P63/mmc MoS2(0001) on Fm-3m Li2O(111) by r2SCAN+rVV10 → interface separation energy 0.423 J/m^2, shortest interatomic distance across the interface 2.62 Å, interface dipole potential 0.766 eV
CdAsSe$_{2}$Cl (space group C2/m) by r2SCAN+rVV10 → hull distance 51 meV/atom, atomisation energy per atom 2.81 eV/atom, density ρ 5.06 g/cm3